r2SCAN meta-GGA run on Ba₃In₆Sn₅ (Pmmn) finished: electronic density of states N(EF) with SO coupling = 0.32 per eV per atom
r2SCAN meta-GGA run on PuRh₃ (Pm-3m) finished: abs(m_spin) on Pu (SOC) = 3.75 μ_B
DFT-LDA run on AgBC4N4 (P-43m), -2% uniaxial strain along [001] finished: mean high-frequency relative permittivity = 2.532, long-wavelength index of refraction (isotropic average) = 1.591, ne − no = -0.013
PBEsol+DMFT run on Mg₃VO₄ (P2/c), biaxially strained by -1.2% in the (100) plane finished: largest screened d-shell local moment in the paramagnetic phase = 2.902 μ_B, largest instantaneous d-electron local moment = 2.979 μ_B
r2SCAN with HSE06 band edges run on Cu₆SnWSe₈ (F-43m), tungsten vacancy defect finished: lattice reorganization energy λ (h⁺ capture, initial q = -1) = 0.08 eV, emission bandwidth at room temperature for hole capture by a center of charge -1 = 0.15 eV
r2SCAN meta-GGA run on Ta₂RhAu (I4/mmm) finished: real part of the dielectric function at 633 nm = -9.2, ε″(633 nm) = 26
HSE06 hybrid DFT run on YAl₂N₃ (Cmc2₁) finished: computed smallest direct gap = 3.55 eV, computed band-gap energy (incl. SOC) = 3.38 eV
r2SCAN meta-GGA run on Nb₃Ni (Cmmm) finished: G-modulus = 58.6 GPa, modulus of elasticity = 159 GPa, Poisson ratio = 0.36, density = 8.72 g cm⁻³, bulk modulus = 185 GPa, universal elastic anisotropy index = 0.20
r2SCAN+rVV10 run on Fr₂Pa₂S₅ (Cmce) finished: electric field gradient Vzz at Fr = -25.0 ×10²¹ V/m², Fr quadrupolar asymmetry parameter ηQ = 0.38
r2SCAN meta-GGA run on CaCu₄O₃ (Ima2) finished: density = 5.64 g cm⁻³, energy relative to competing phases = 47 meV atom⁻¹, cohesive energy (E_coh) = 4.43 eV per atom
r2SCAN meta-GGA run on Co9Ge (Cmmm) finished: density = 9.01 g cm⁻³, cohesive energy (E_coh) = 4.62 eV per atom, Fermi-level density of states = 0.65 per eV per atom
HSEsol run on 2H-WSe₂ (P6₃/mmc) finished: computed energy band gap = 1.60 eV [experiment: band gap 1.2 eV (n-type)]
r2SCAN+rVV10 run on BaCuScTeS₂ (Cmcm) finished: hole mass along the a-axis = 0.20 m_0, c-axis hole effective mass = 0.68 m_0, hole effective mass along [010] = 7.0 m_0
r2SCAN meta-GGA run on RbRhIO₆ (P312) finished: average volume per atom = 16.5 Å^3/atom
r2SCAN meta-GGA run on Nb₄NiP (P4/mcc) finished: abs. cross section per particle volume (small sphere in water, 400–700 nm) = 11 μm²/μm³, abs. cross section per particle volume (small sphere in water, 700–1350 nm) = 3.1 μm²/μm³
r2SCAN+rVV10 run on TlLaCdCl6 (P-31c) finished: Bader volume averaged over Tl sites = 32.8 Å^3, Bader volume averaged over La sites = 21.1 Å^3, Bader volume averaged over Cd sites = 15.9 Å^3, Bader volume averaged over Cl sites = 34.6 Å^3
DFT (PBEsol) run on SrLiP (P6₃/mmc) finished: average volume per atom = 21.6 Å^3/atom
HSE06 hybrid DFT run on HoCsS₂ (R-3m) (remark: not the ground state) finished: net magnetic moment μ = 1.00 μ_B/atom
HSE06 with spin–orbit coupling run on BaSr₅S₆ (C2/m), free carriers (electrons) finished: Seebeck coefficient α for a doping density of 1e+18/cm³ at 900 K = -636 μV K⁻¹, Seebeck coefficient α for a doping density of 1e+19/cm³ at 900 K = -438 μV K⁻¹, Seebeck coefficient α for a doping density of 1e+20/cm³ at 900 K = -245 μV K⁻¹, Seebeck coefficient α for a doping density of 1e+21/cm³ at 900 K = -82 μV K⁻¹
PBEsol with spin–orbit coupling run on WSi (P4/nmm) finished: ħω_p = 3.1 eV, root-mean-square Fermi velocity = 0.54 ×10⁶ m/s, total DOS at the Fermi level (both spins) = 0.17 per eV per atom, λ = 0.15, electron–phonon transport coupling constant λtr = 0.15, phonon energy at 50% of the integrated transport EPC strength λtr = 21 meV
r2SCAN meta-GGA run on scheelite-type CaMoO₄ (I4₁/a), neutral oxygen vacancy defect, oxygen-rich environment finished: defect formation enthalpy ΔHf = 5.38 eV
r2SCAN+rVV10 run on tetragonal MoO₂(100) deposited on cubic CdSe(110) (remark: this method failed a lab check: work of separation) finished: ideal work of separation (W_sep) = 0.59 J m⁻²
HSE06 with spin–orbit coupling run on HfZr₂Ni₄Sb₄ (I-42m), free carriers (electrons) finished: Seebeck coefficient α for a doping density of 1e+18/cm³ at room temperature = -524 μV K⁻¹, Seebeck coefficient α for a doping density of 1e+19/cm³ at room temperature = -330 μV K⁻¹, Seebeck coefficient α for a doping density of 1e+20/cm³ at room temperature = -161 μV K⁻¹, Seebeck coefficient α for a doping density of 1e+21/cm³ at room temperature = -46 μV K⁻¹
r2SCAN meta-GGA run on CaSO₄ (Pmn2₁) finished: computed smallest direct gap = 7.16 eV
r2SCAN meta-GGA run on Ba₂La₂ZnW₂O₁₂ (R-3), (01-12) surface plane, top layer O, then La, from the bulk band edges finished: valence band maximum below the vacuum level = 5.34 eV
r2SCAN with HSE06 band edges run on KTaS₅ (P2₁/c), sulfur vacancy defect, site 4e, (x, y, z) = (0.2, 0.22, 0.81), μ limit with the lowest defect E_form (remark: further charges may be stable) finished: defect formation enthalpy with the Fermi energy at midgap = 0.35 eV
HSE06 hybrid DFT run on Cu₃AuGa₄Te₈ (P1) finished: computed energy band gap = 1.13 eV
r2SCAN meta-GGA run on YCoSb₂ (P4/nmm) finished: average volume per atom = 22.3 Å^3/atom
r2SCAN meta-GGA run on La2Ni3 on In2AsP(001) finished: interface energy E_int = -2.22 J m⁻²
DFT-LDA run on CdSiN₂ (I-42d), biaxially strained by -1.2% in the (001) plane finished: energy difference ΔE with respect to the unstrained lattice = 2.391 meV atom⁻¹, avg. in-plane stress (+ = tension) = -2.855 GPa
r2SCAN+rVV10 run on CuGaTe₂(110) deposited on BaMgF₄(010) finished: ideal work of separation (W_sep) = 0.382 J m⁻², shortest interatomic distance across the interface = 2.12 Å, interface dipole potential step ΔV = 0.764 eV
r2SCAN meta-GGA run on Mo₂Zn₉Ga₃ (P-3m1) finished: electric field gradient Vzz at Ga = -15.7 ×10²¹ V/m², Ga quadrupolar asymmetry parameter ηQ = 0.25, abs(CQ) for Ga = 65.1 MHz, highest-frequency Ga NQR line = 32.9 MHz